Formula & Symmetry & Case & Functional & Remark & Result \\
\hline
YMnInSe$_{3}$ & P2$_{1}$/m & - & r²SCAN+rVV10 & - & m$_{e}$* (DOS) 1.1 m_0; effective density of states in the conduction band at 300 K 2.9e+19 cm^-3; energy offset of the next same-spin conduction band 0.02 eV; m$_{h}$* 0.90 m_0; m$_{h}$* (DOS) 0.89 m_0; 300 K effective density of valence-band states N$_{V}$ 2.1e+19 cm^-3 \\
Zr$_{6}$ZnTe$_{2}$ & P$\bar{6}$2m & - & r2SCAN & - & λ at the reflectance dip 460 nm; reflectivity at the bottom of the spectral dip 47 % \\
BaNb$_{8}$O$_{14}$ & Pbam & - & HSE06 & - & calculated E$_{g}$ 0.9 eV \\
Ca2MgRh4P3 & P-4m2 & - & r2SCAN & - & elastic shear modulus 55.6 GPa; tensile modulus 147 GPa; Poisson ratio 0.32; D$_{calc}$ 6.16 g/cm³; inverse volume compressibility 136 GPa; universal elastic anisotropy index 0.19 \\
SrAcVO$_{4}$ & I4mm & - & r²SCAN+U shifted to the HSE06 gap & - & RI (long-wavelength limit) 2.05; optical permittivity ε$_{opt}$ 4.22; real refractive index (589 nm) 2.10; Δn (long-wavelength limit) 0.048; Δn(589 nm) 0.060; threshold energy for direct absorption of 1 per micrometer 3.72 eV \\
Y$_{3}$Mg$_{7}$ & C2/m & - & r2SCAN & - & interband ε$_{2}$ at 0.5 eV 78; interband ε$_{2}$ at 0.75 eV 47; interband ε$_{2}$ at 1 eV 34; interband ε$_{2}$ at 1.25 eV 24; interband ε$_{2}$ at 1.5 eV 22; interband ε$_{2}$ at 2 eV 17 \\
Al2GeSe & I-42d & -2.4% biaxial strain in the (001) plane & MS1 & - & volume per atom 23 Å³/atom \\
BaAu$_{2}$O$_{4}$ & I4$_{1}$/a & - & HSE06 & - & calculated E$_{g}$ 3.2 eV \\
Rb$_{2}$PdAsP & P2$_{1}$/m & -1.2% biaxial strain in the (001) plane & r2SCAN & - & cell length a 6.607 angstrom; lattice parameter b 6.044 angstrom; lattice parameter c 8.059 angstrom; D$_{calc}$ 4.297 g/cm³; average distance from each atom to its closest neighbor 2.778 angstrom; distance from phosphorus to the closest atom in its first coordination shell 2.289 angstrom \\
yttrium orthoscandate & Ibca & Vac$_{O}$ center, site 16f at 0.12 0.11 0.16 & r²SCAN with HSE06 band edges & further charges may be stable & 0–0 transition energy for hole capture starting from charge state +1 3.24 eV; ⟨ħω⟩ (h⁺ capture, initial q = +1) 51 meV \\
tantalum orthoborate & I4$_{1}$/amd & - & r²SCAN+rVV10 & - & compression modulus 306 GPa \\
IrCo$_{4}$ & C2/m & -2.4% uniaxial strain along [100], other dimensions held & PBEsol+DMFT & - & max. long-lived d moment (PM state) 0.569 Bohr magnetons; max. d-shell μ$_{inst}$ 1.568 Bohr magnetons; quasiparticle mass enhancement 1.812 \\
Rb$_{3}$As$_{2}$Br$_{9}$ & P$\bar{3}$m1 & - & r²SCAN+rVV10 shifted to the HSE06 gap & - & RI (long-wavelength limit) 2.25; optical permittivity ε$_{opt}$ 5.08; real refractive index (589 nm) 2.52; Δn (long-wavelength limit) 0.016; Δn(589 nm) 0.043; threshold energy for direct absorption of 1 per micrometer 2.50 eV \\
Sr$_{2}$ZnTe$_{2}$F$_{2}$ & P$\bar{4}$m2 & +3.6% biaxial strain in the (100) plane, other dimensions held & PBEsol & - & elastic strain energy 20.33 meV/atom; average of the two in-plane principal stresses (tension taken as positive) 3.581 GPa \\
C$_{4}$H$_{8}$CuN$_{2}$O$_{4}$ & P2$_{1}$/c & at 4 GPa & PBEsol+D3(BJ) & - & maximum atom-resolved spin moment 0.557 Bohr magnetons \\
Rb4B6Sb11 & F23 & temperature: 300 & Boltzmann equation in r²SCAN & - & mean relative phonon linewidth at 300 K (r2SCAN) 3.7 % \\